Simulation summary

According to r2SCAN+rVV10 with HSE06 band edges, Pm-3m LaPb3(110) on F-43m ZnSe(110) (remark: this method failed a lab check: a barrier's change between two metals on one substrate) has an n-type barrier height of 0.822 eV and a p-type barrier height of 1.52 eV.
According to r2SCAN+rVV10 with HSE06 band edges, Cs2PtCl6(111) with an Au(111) overlayer, fit 2 (remark: this method failed a lab check: a barrier's change between two metals on one substrate) has an n-type barrier height of 0.568 eV and a p-type barrier height of 2.59 eV.
At the r2SCAN with HSE06 band edges level, PdSb on Si(001) (remark: this method failed its lab check) shows an n-type barrier height of 0.60 eV and a p-type barrier height of 0.52 eV.
According to r2SCAN with HSE06 band edges, VPd2 on InGaAs2(110) (remark: this method failed its lab check) has an n-type barrier height of 0.03 eV and a p-type barrier height of 0.49 eV.